DFT results

Within DFT-r2SCAN, Ba₂Pd₆PtSb (space group C2/m, No. 12) is found to have an unscreened plasma energy of the conduction electrons of 2.67 eV, a lowest principal unscreened plasma frequency of 2.44 eV, a negative of the ratio of the real to the imaginary part of the permittivity at 633 nm of 0.01, a solar energy absorption of an opaque layer of 46 %, a visible light transmittance of a 10 nm film of 26 % and a spectral width of the hyperbolic regime of 0.00 eV.
Within DFT-r2SCAN, CaLaInAl (space group F4̄3m, No. 216) is found to have an unscreened plasma energy of the conduction electrons of 4.52 eV, a lowest plasmon energy ħω_pl of 11.84 eV, a negative of the ratio of the real to the imaginary part of the permittivity at 633 nm of 0.07, a solar energy absorption of an opaque layer of 39 %, a visible light transmittance of a 10 nm film of 16 % and an average interband contribution to Im(ε) in the 800–2500 nm range of 19.
Within DFT-r2SCAN, Sr2CuGa3Sn4 (space group P-4m2) is found to have an unscreened plasma energy of the conduction electrons of 5.12 eV, a lowest principal unscreened plasma frequency of 1.71 eV, a lowest plasmon energy ħω_pl of 12.40 eV, a solar energy absorption of an opaque layer of 38 %, a visible light transmittance of a 10 nm film of 18 % and a spectral width of the hyperbolic regime of 0.30 eV.
ScAlSi (space group Cmcm, No. 63) was studied in DFT-r2SCAN, where its unscreened plasma energy of the conduction electrons equals 4.18 eV, its lowest principal unscreened plasma frequency equals 3.18 eV, its lowest plasmon energy ħω_pl equals 16.17 eV, its solar energy absorption of an opaque layer equals 44 %, its visible light transmittance of a 10 nm film equals 19 % and its spectral width of the hyperbolic regime equals 0.00 eV.
Within DFT-r2SCAN, W2Co3Si (space group P63/mmc) is found to have an unscreened plasma energy of the conduction electrons of 2.97 eV, a lowest principal unscreened plasma frequency of 2.71 eV, a solar energy absorption of an opaque layer of 39 %, a visible light transmittance of a 10 nm film of 16 %, a spectral width of the hyperbolic regime of 0.00 eV and an average interband contribution to Im(ε) in the 800–2500 nm range of 51.
Y₂Rh₃IrGe₄ (space group P4̄m2, No. 115) was studied in DFT-r2SCAN, where its unscreened plasma energy of the conduction electrons equals 3.85 eV, its lowest principal unscreened plasma frequency equals 3.41 eV, its lowest plasmon energy ħω_pl equals 15.16 eV, its solar energy absorption of an opaque layer equals 45 %, its visible light transmittance of a 10 nm film equals 30 % and its spectral width of the hyperbolic regime equals 0.00 eV.
Within DFT-r2SCAN, Mn (space group Im3̄m, No. 229) is found to have an unscreened plasma energy of the conduction electrons of 5.94 eV, a lowest plasmon energy ħω_pl of 6.32 eV, a solar energy absorption of an opaque layer of 47 %, a visible light transmittance of a 10 nm film of 44 % and an average interband contribution to Im(ε) in the 800–2500 nm range of 4.6.
ordered NbW₁.₅Mo₀.₅ (space group Cmmm, No. 65) was studied in DFT-r2SCAN, where its unscreened plasma energy of the conduction electrons equals 7.36 eV, its lowest principal unscreened plasma frequency equals 7.19 eV, its lowest plasmon energy ħω_pl equals 14.93 eV, its negative of the ratio of the real to the imaginary part of the permittivity at 633 nm equals 0.18, its solar energy absorption of an opaque layer equals 34 % and its visible light transmittance of a 10 nm film equals 19 %.
CaPd₄Ga₈ (space group I4/mmm, No. 139) was studied in DFT-r2SCAN, where its unscreened plasma energy of the conduction electrons equals 4.71 eV, its lowest principal unscreened plasma frequency equals 3.91 eV, its lowest plasmon energy ħω_pl equals 14.36 eV, its negative of the ratio of the real to the imaginary part of the permittivity at 633 nm equals 0.18, its solar energy absorption of an opaque layer equals 36 % and its visible light transmittance of a 10 nm film equals 19 %.
Zr₈C₃O₂ (space group C2/m, No. 12) was studied in DFT-r2SCAN, where its unscreened plasma energy of the conduction electrons equals 2.48 eV, its lowest principal unscreened plasma frequency equals 1.88 eV, its lowest plasmon energy ħω_pl equals 15.97 eV, its solar energy absorption of an opaque layer equals 49 %, its visible light transmittance of a 10 nm film equals 33 % and its spectral width of the hyperbolic regime equals 0.00 eV.
Within DFT-r2SCAN, LaRuZn11 (space group C2/m) is found to have an unscreened plasma energy of the conduction electrons of 3.97 eV, a lowest principal unscreened plasma frequency of 3.19 eV, a lowest plasmon energy ħω_pl of 12.80 eV, a negative of the ratio of the real to the imaginary part of the permittivity at 633 nm of 0.10, a solar energy absorption of an opaque layer of 36 % and a visible light transmittance of a 10 nm film of 18 %.
YNiZn (space group Pnma, No. 62) was studied in DFT-r2SCAN, where its unscreened plasma energy of the conduction electrons equals 3.88 eV, its lowest principal unscreened plasma frequency equals 2.52 eV, its lowest plasmon energy ħω_pl equals 13.78 eV, its negative of the ratio of the real to the imaginary part of the permittivity at 633 nm equals 0.20, its solar energy absorption of an opaque layer equals 37 % and its visible light transmittance of a 10 nm film equals 23 %.
Cu3SbTe4 (space group I-42m) was studied in r2SCAN+rVV10, where its unscreened plasma energy of the conduction electrons equals 2.11 eV, its lowest principal unscreened plasma frequency equals 1.85 eV, its lowest plasmon energy ħω_pl equals 15.97 eV, its solar energy absorption of an opaque layer equals 62 %, its visible light transmittance of a 10 nm film equals 36 % and its spectral width of the hyperbolic regime equals 0.00 eV.
Within DFT-r2SCAN, V₆SiSb (space group Pm3̄, No. 200) is found to have an unscreened plasma energy of the conduction electrons of 2.93 eV, a lowest plasmon energy ħω_pl of 20.20 eV, a negative of the ratio of the real to the imaginary part of the permittivity at 633 nm of 0.09, a solar energy absorption of an opaque layer of 38 %, a visible light transmittance of a 10 nm film of 16 % and an average interband contribution to Im(ε) in the 800–2500 nm range of 49.
Within DFT-r2SCAN, SrPt₃Ge₂ (space group P6₃/mmc, No. 194) is found to have an unscreened plasma energy of the conduction electrons of 5.86 eV, a lowest principal unscreened plasma frequency of 1.76 eV, a lowest plasmon energy ħω_pl of 13.43 eV, a negative of the ratio of the real to the imaginary part of the permittivity at 633 nm of 0.09 and a solar energy absorption of an opaque layer of 39 %.
Zr2Si (space group I4/mmm) was studied in DFT-r2SCAN, where its unscreened plasma energy of the conduction electrons equals 4.29 eV, its lowest principal unscreened plasma frequency equals 3.62 eV, its lowest plasmon energy ħω_pl equals 16.75 eV, its negative of the ratio of the real to the imaginary part of the permittivity at 633 nm equals 0.00, its solar energy absorption of an opaque layer equals 42 % and its visible light transmittance of a 10 nm film equals 22 %.
HgSnSe (space group Cmme, No. 67) was studied in r2SCAN+rVV10, where its unscreened plasma energy of the conduction electrons equals 3.45 eV, its lowest principal unscreened plasma frequency equals 3.01 eV, its lowest plasmon energy ħω_pl equals 14.03 eV, its solar energy absorption of an opaque layer equals 47 %, its visible light transmittance of a 10 nm film equals 14 % and its spectral width of the hyperbolic regime equals 0.00 eV.
Zr3PtO (space group Cmcm) was studied in DFT-r2SCAN, where its unscreened plasma energy of the conduction electrons equals 3.23 eV, its lowest principal unscreened plasma frequency equals 2.82 eV, its lowest plasmon energy ħω_pl equals 14.70 eV, its solar energy absorption of an opaque layer equals 43 %, its visible light transmittance of a 10 nm film equals 20 % and its spectral width of the hyperbolic regime equals 0.00 eV.
Within DFT-r2SCAN, YRhCu₄ (space group Cmmm, No. 65) is found to have an unscreened plasma energy of the conduction electrons of 4.50 eV, a lowest principal unscreened plasma frequency of 3.19 eV, a lowest plasmon energy ħω_pl of 12.31 eV, a negative of the ratio of the real to the imaginary part of the permittivity at 633 nm of 0.37, a solar energy absorption of an opaque layer of 33 % and a visible light transmittance of a 10 nm film of 20 %.
Within DFT-r2SCAN, Ta₃Nb₄Mo₂ (space group C2/m, No. 12) is found to have an unscreened plasma energy of the conduction electrons of 6.76 eV, a lowest principal unscreened plasma frequency of 5.97 eV, a lowest plasmon energy ħω_pl of 14.05 eV, a negative of the ratio of the real to the imaginary part of the permittivity at 633 nm of 0.09, a solar energy absorption of an opaque layer of 32 % and a visible light transmittance of a 10 nm film of 21 %.
Within DFT-r2SCAN, Nb₉PdAs₇ (space group P6̄, No. 174) is found to have an unscreened plasma energy of the conduction electrons of 1.53 eV, a lowest principal unscreened plasma frequency of 1.16 eV, a lowest plasmon energy ħω_pl of 20.66 eV, a solar energy absorption of an opaque layer of 44 %, a visible light transmittance of a 10 nm film of 24 % and a spectral width of the hyperbolic regime of 0.00 eV.
Zr₂TiN₂ (space group C2/m, No. 12) was studied in DFT-r2SCAN, where its unscreened plasma energy of the conduction electrons equals 3.28 eV, its lowest principal unscreened plasma frequency equals 2.47 eV, its lowest plasmon energy ħω_pl equals 14.93 eV, its negative of the ratio of the real to the imaginary part of the permittivity at 633 nm equals 0.01, its solar energy absorption of an opaque layer equals 44 % and its visible light transmittance of a 10 nm film equals 28 %.
Within DFT-r2SCAN, PtRh₂S₄ (space group Fd3̄m, No. 227) is found to have an unscreened plasma energy of the conduction electrons of 3.13 eV, a lowest plasmon energy ħω_pl of 5.74 eV, a solar energy absorption of an opaque layer of 53 %, a visible light transmittance of a 10 nm film of 26 % and an average interband contribution to Im(ε) in the 800–2500 nm range of 12.
HfRhAu (space group P4/nmm) was studied in DFT-r2SCAN, where its unscreened plasma energy of the conduction electrons equals 4.40 eV, its lowest principal unscreened plasma frequency equals 3.47 eV, its lowest plasmon energy ħω_pl equals 12.03 eV, its solar energy absorption of an opaque layer equals 49 %, its visible light transmittance of a 10 nm film equals 33 % and its spectral width of the hyperbolic regime equals 0.00 eV.